Calculated properties

Calculations on Pd3Cu2 in R-3m with SevenNet-l3i5 (machine-learned potential) yield a bulk modulus of 172 GPa.
Calculations on Rb2VBr2Cl4 in I4/mmm with r²SCAN+U+rVV10 yield a bulk modulus of 18 GPa.
Calculations on Cu12Al3Ge in P4/mmm with r²SCAN yield a bulk modulus of 150 GPa.
Calculations on Ti6PtIn in Pm-3 with PET-MAD-S 1.6 (machine-learned potential) yield a bulk modulus of 126 GPa.
With r²SCAN, we obtain for MgMn2Sb2 in P-3m1 a bulk modulus of 50 GPa.
Calculations on Ti2TaSb in P4/mmm with r²SCAN yield a bulk modulus of 144 GPa.
With r²SCAN, we obtain for Li15PdTe8 in P4_2/mcm a bulk modulus of 28 GPa.
With r²SCAN+rVV10, we obtain for BaZn3Se4 in P3_121 a bulk modulus of 50 GPa.
Calculations on Cu3TaNbO8 in P1 with SevenNet-0 (machine-learned potential) (remark: not the ground state) yield a bulk modulus of 76 GPa.
With r²SCAN+U, we obtain for La2Cu2O5 in Pna21 a bulk modulus of 110 GPa.
Calculations on Co3IrGe4 in Pm with PET-OMat-S (machine-learned potential) (remark: doubtful: it relaxed to a cell whose proportions differ from the given one's by over 8%) yield a bulk modulus of 154 GPa.
Calculations on BaPdInGe2 in I4mm with r²SCAN yield a bulk modulus of 68 GPa.
Calculations on Y2Ga3 in Fdd2 with r²SCAN yield a bulk modulus of 78 GPa.
With r²SCAN, we obtain for Ca3Fe4P4 in I-43m a bulk modulus of 73 GPa.
Calculations on Er2Al in Pnma with r²SCAN yield a bulk modulus of 60 GPa.
With r²SCAN, we obtain for CaLa2Rh4As3 in P-4m2 a bulk modulus of 107 GPa.
Calculations on Sr2GeSe2S2 in Ama2 with r²SCAN+rVV10 yield a bulk modulus of 40 GPa.
With r²SCAN, we obtain for SrHfS2 in P6_3/mmc a bulk modulus of 93 GPa.
Calculations on tin(II) oxide in Pmn2_1 with r²SCAN+rVV10 yield a bulk modulus of 21 GPa. In the lab, SnO (P4/nmm) shows a bulk modulus of 35 GPa.
With r²SCAN, we obtain for Ag3Zn3Ga2 in C2/m a bulk modulus of 83 GPa.
Calculations on Ca2AlGeP in P2_1/m with PBEsol yield a bulk modulus of 53 GPa.
With LDA, we obtain for Ca2AsPS6 in R3 a bulk modulus of 30 GPa.
With CAM-B3LYP, we obtain for Cu2CdGeS2Se2 in Fmm2 a bulk modulus of 65 GPa.
Calculations on ScAgSiSn in Pmmm with PET-OMat-S (machine-learned potential) yield a bulk modulus of 76 GPa.